{"compound": "LaSc4Ga5", "space_group": "P4/mmm", "method": "r2SCAN", "real part of the dielectric function at 633 nm": -1.1, "ε_2 at 633 nm": 24}
{"compound": "intermetallic La₆Ga₅Al", "space_group": "Immm", "method": "r2SCAN", "real part of the dielectric function at 633 nm": -2.6, "ε_2 at 633 nm": 22}
{"compound": "ScMg2Cu3", "space_group": "P4/mmm", "method": "r2SCAN", "real part of the dielectric function at 633 nm": -11, "ε_2 at 633 nm": 11}
{"compound": "Sr3NiIn3Ge2", "space_group": "P-62m", "method": "r2SCAN", "real part of the dielectric function at 633 nm": -1.4, "ε_2 at 633 nm": 25}
{"compound": "zirconium nickel tin hydride Zr₆NiSn₂H₁₀", "space_group": "P6̄2c", "method": "r2SCAN", "real part of the dielectric function at 633 nm": 2.3, "ε_2 at 633 nm": 19}
{"compound": "intermetallic Ta₂PdAl₃", "space_group": "P6₃/mmc", "method": "r2SCAN", "real part of the dielectric function at 633 nm": 3.6, "ε_2 at 633 nm": 20}
{"compound": "intermetallic BaMg₄Cu", "space_group": "Pmma", "method": "r2SCAN", "real part of the dielectric function at 633 nm": -12, "ε_2 at 633 nm": 16}
{"compound": "intermetallic AuZn₆Ga", "space_group": "P1̄", "method": "r2SCAN", "real part of the dielectric function at 633 nm": -12, "ε_2 at 633 nm": 28}
{"compound": "CaIrZn", "space_group": "C2/m", "method": "r2SCAN", "real part of the dielectric function at 633 nm": 7.1, "ε_2 at 633 nm": 20}
{"compound": "intermetallic La₈CuIn₂", "space_group": "C2/m", "method": "r2SCAN", "real part of the dielectric function at 633 nm": -8.5, "ε_2 at 633 nm": 25}
{"compound": "nickel zinc sulfide Ni₅ZnS", "space_group": "P4/mmm", "method": "r2SCAN", "real part of the dielectric function at 633 nm": -9.2, "ε_2 at 633 nm": 20}
{"compound": "Ca4SnBi2", "space_group": "C2/m", "method": "r²SCAN+rVV10", "real part of the dielectric function at 633 nm": 12, "ε_2 at 633 nm": 7.4}
{"compound": "titanium tantalum silicide Ti₅Ta₅Si₆", "space_group": "Amm2", "method": "r2SCAN", "real part of the dielectric function at 633 nm": 7.9, "ε_2 at 633 nm": 25}
{"compound": "intermetallic Y₃Mg₃Ir₂Pd", "space_group": "P6̄2m", "method": "r2SCAN", "real part of the dielectric function at 633 nm": -5.9, "ε_2 at 633 nm": 19}
{"compound": "Sc4RhPt2", "space_group": "R-3m", "method": "r2SCAN", "real part of the dielectric function at 633 nm": -3.3, "ε_2 at 633 nm": 14}
{"compound": "Sc2Zn6Ge3", "space_group": "P-62m", "method": "r2SCAN", "real part of the dielectric function at 633 nm": 10, "ε_2 at 633 nm": 42}